DFT results

At the LDA level, α-magnesium hydride shows an enthalpy of formation of -0.30 eV atom⁻¹. When it is measured, the formation enthalpy is -76.1 kJ/mol (298 K).
According to PBEsol, CaMg2Au3 [P4/mmm] has an enthalpy of formation of -0.64 eV atom⁻¹.